DFT results

CrNi6Ga in P4/mmm | DFT-r2SCAN | heat of formation -0.13 eV per atom
C12H8O3 in P-1 | r²SCAN+rVV10 | avg. Bader vol. (C) 9.4 Å^3 | avg. Bader vol. (H) 6.4 Å^3 | avg. Bader vol. (O) 15.9 Å^3
Ag6TaNbS8 in P-4m2, no. 115 | r²SCAN+rVV10 | compression modulus 26 GPa
Zr6AuSb2 in P-62m | DFT-r2SCAN | occupation n_5p per Sb atom 3.6 | normalized first moment of the occupied Sb 5p projected density of states about E_F -3.61 eV
ε-Hf3N2 | DFT-r2SCAN | magnetic moment per atom 0.00 Bohr magnetons per atom
Sc3RuAl2 in P4/mmm, neutral Sc-on-Al antisite, 24-atom cell | DFT-r2SCAN | maximum change in position of a host atom 0.107 Å
Mg2InVN4 in Pmn21, no. 31, free holes | HSE06 + SOC | peak relaxation-time-normalized power factor at 300 K 14 ×10¹⁰ W/(m K² s) | peak relaxation-time-normalized power factor at 600 K 30 ×10¹⁰ W/(m K² s) | peak relaxation-time-normalized power factor at 900 K 40 ×10¹⁰ W/(m K² s)
Y4C2F in Imma, no. 74 | DFT-r2SCAN | occupation n_4d per Y atom 1.8 | normalized first moment of the occupied Y 4d projected density of states about E_F -2.43 eV | occupation n_2p per C atom 3.4 | normalized first moment of the occupied C 2p projected density of states about E_F -2.18 eV | occupation n_2p per F atom 5.6 | normalized first moment of the occupied F 2p projected density of states about E_F -8.45 eV
TaSn3S4Se4 in P3m1, no. 156 | rev-vdW-DF2 (remark: doubtful: it includes the strain energy of another functional's geometry) | heat of formation -0.54 eV per atom
NbFeIrZn in F-43m, no. 216 | r²SCAN + SOC | μ_orb of Fe (spins ∥ c) 0.073 Bohr magnetons | μ_orb of Ir (spins ∥ c) 0.027 Bohr magnetons | orbital magnetic moment of iron with spins along [110] 0.064 Bohr magnetons | orbital magnetic moment of iridium with spins along [110] 0.016 Bohr magnetons
TiNb3Al2C2 in P3m1, no. 156 | DFT-PBEsol | smallest principal value of the phonon-limited resistivity tensor at 300 K 18.16 μΩ cm | ratio of the largest to the smallest principal resistivity 4.52 | Ziman resistivity ρ_e-ph at T = 77 K 1.97 μΩ cm | phonon-limited TCR at 300 K 0.432 % per K | electron momentum relaxation time at 300 K (Drude model) 15.8 fs | plasma frequency (PBEsol) 3.55 eV
zinc selenide (100)/zinc germanium arsenide (100), fit 2 | r²SCAN+rVV10 | shortest interatomic distance across the interface 2.38 Å